GGA-PBEsol predicts that SnPO3F (space group P1) has a magnetic moment per formula unit of 0.00 μB.

r²SCAN gives Er3Fe2Si3 (space group Cmcm) (remark: 4f moments left out) a magnetic moment per formula unit of 0.00 μB.

r²SCAN gives Zn$_{4}$CdRb$_{2}$As$_{4}$ (space group Cmcm, #63) a magnetic moment per formula unit of 0.00 μB.

SCAN predicts that Al$_{5}$Ni$_{3}$CoRu (space group Amm2, #38) (remark: another spin order may be lower) has a magnetic moment per formula unit of 1.67 μB.

r2SCAN0 predicts that Cr$_{5}$B$_{3}$ (space group I4/mcm, #140) has a magnetic moment per formula unit of 2.05 μB.

r²SCAN gives GaMg$_{2}$B$_{2}$ (space group P6$_{3}$/mmc, #194) a magnetic moment per formula unit of 0.00 μB.

r²SCAN predicts that Pd$_{4}$Nb$_{5}$As$_{4}$ (space group I4/m, #87) has a magnetic moment per formula unit of 0.00 μB.

r²SCAN gives GeB$_{2}$O$_{4}$ (space group Pna2$_{1}$, #33) a magnetic moment per formula unit of 0.00 μB.

PBEsol+SOC predicts that MnNbRb$_{2}$F$_{6}$ (space group Fm$\bar{3}$m, #225) (remark: doubtful: a reported test of magnetic order or of stability may not show what is said of it; another spin order may be lower) has a magnetic moment per formula unit of 2.00 μB.

r²SCAN gives MnZnO$_{2}$F$_{2}$ (space group Cmmm, #65) (remark: another spin order may be lower) a magnetic moment per formula unit of 3.01 μB.

r2SCAN+U gives Rb2VF6 (space group Immm) a magnetic moment per formula unit of 1.00 μB.

r²SCAN gives BaGa3SbO5 (space group Imma) a magnetic moment per formula unit of 0.00 μB.

r²SCAN predicts that HfErN$_{2}$ (space group I4$_{1}$/amd, #141) (remark: 4f moments left out) has a magnetic moment per formula unit of 0.00 μB.

GGA-PBE predicts that Ir$_{3}$Li$_{2}$B$_{2}$ (space group Pbam, #55) has a magnetic moment per formula unit of 0.00 μB.

r²SCAN predicts that Hf$_{2}$Zn$_{3}$O$_{7}$ (space group Cmc2$_{1}$, #36) has a magnetic moment per formula unit of 0.00 μB.

r2SCAN+rVV10 predicts that Mn$_{2}$NaCsP$_{2}$ (space group P4/nmm, #129) has a magnetic moment per formula unit of 0.00 μB.

r²SCAN predicts that Th$_{2}$O$_{3}$F$_{2}$ (space group Cmmm, #65) has a magnetic moment per formula unit of 0.00 μB.

r2SCAN+rVV10 predicts that Tl2Ag2PuTe4 (space group C2/m) has a magnetic moment per formula unit of 0.00 μB.

r²SCAN gives Pt$_{4}$Tm$_{3}$ (space group R$\bar{3}$, #148) (remark: 4f moments left out) a magnetic moment per formula unit of 0.00 μB.

r²SCAN predicts that MnFe7 (space group I4/mmm) has a magnetic moment per formula unit of 22.35 μB.

r2SCAN+rVV10 predicts that SnCoTh (space group P$\bar{6}$2m, #189) has a magnetic moment per formula unit of 0.00 μB.

r2SCAN+rVV10 gives Sr$_{8}$O$_{7}$ (space group Fm$\bar{3}$m, #225) a magnetic moment per formula unit of 0.00 μB.

GGA-PBEsol gives Ni$_{4}$CoMn$_{3}$ (space group P4/mmm, #123) (remark: another spin order may be lower) a magnetic moment per formula unit of 7.76 μB.

r²SCAN gives ThBiO$_{2}$F$_{3}$ (space group P2$_{1}$/m, #11) a magnetic moment per formula unit of 0.00 μB.